{"formula": "MoSe4Te4W3", "sg": "Pmm2, #25", "xc": "r²SCAN+rVV10", "min. optical phonon freq. at Γ (imag. as negative) [cm⁻¹]": 20.72}
{"formula": "Na4O5U", "sg": "I4/m, #87", "case": "absolute temperature 600 K", "xc": "DFT-r2SCAN", "intragrain lattice thermal conductivity along a for a grain size of 100 nm [W/(m·K)]": 1.7, "lattice thermal conductivity κ_L of an individual 100 nm crystallite along the b axis [W/(m·K)]": 1.7, "single-grain lattice thermal conductivity κ_l (c axis, 100 nm grain) [W/(m·K)]": 2.7}